DFT results

crystal, symmetry, method, result
Mn2CaAs2, P-3m1, r2SCAN meta-GGA, 50 K vibrational entropy 14.0 J/(mol K); 100 K vibrational entropy 53.5 J/(mol K); 200 K vibrational entropy 120.5 J/(mol K); 298 K vibrational entropy 166.5 J/(mol K); 600 K vibrational entropy 251.0 J/(mol K); 1000 K vibrational entropy 314.0 J/(mol K)
In9Pd2Ca3, Immm, r2SCAN meta-GGA, energy above the convex hull 51 meV per atom; E_coh 3.10 eV atom⁻¹; DOS at the Fermi level 0.28 per eV per atom; bare electronic specific heat coefficient γ 9.2 mJ/(mol K²); calculated density 6.80 g/cm³
Ga2InCo3Sc6, Cmmm, PBEsol+DMFT, Sommerfeld parameter γ 31.90 mJ/(mol K²)
AgYSr2Se4, P2/m, r²SCAN+rVV10, 50 K vibrational entropy 62.4 J/(mol K); 100 K vibrational entropy 150.4 J/(mol K); 200 K vibrational entropy 271.2 J/(mol K); 298 K vibrational entropy 347.2 J/(mol K); 600 K vibrational entropy 484.8 J/(mol K); 1000 K vibrational entropy 586.4 J/(mol K)
Ni3Mn2Si, P63/mmc, r2SCAN meta-GGA, energy above the convex hull 3 meV per atom; E_coh 4.62 eV atom⁻¹; DOS at the Fermi level 0.55 per eV per atom; bare electronic specific heat coefficient γ 7.74 mJ/(mol K²); calculated density 7.29 g/cm³
Cs7Np3O6Cl12, I-43d, r²SCAN+U, energy above the convex hull 0.0 meV per atom; DOS at the Fermi level 0.54 per eV per atom; bare electronic specific heat coefficient γ 35.6 mJ/(mol K²); calculated density 4.15 g/cm³
Zr3Tc2Al, P4/mmm, r2SCAN meta-GGA, energy above the convex hull 0.0 meV per atom; E_coh 6.03 eV atom⁻¹; DOS at the Fermi level 0.45 per eV per atom; bare electronic specific heat coefficient γ 6.42 mJ/(mol K²); calculated density 7.54 g/cm³
Pd3Rh3Hf2, Pmmm, r2SCAN meta-GGA, energy above the convex hull 41 meV per atom; E_coh 5.96 eV atom⁻¹; DOS at the Fermi level 0.75 per eV per atom; bare electronic specific heat coefficient γ 14.24 mJ/(mol K²); calculated density 13.28 g/cm³; E_form (SOC) -0.792 eV atom⁻¹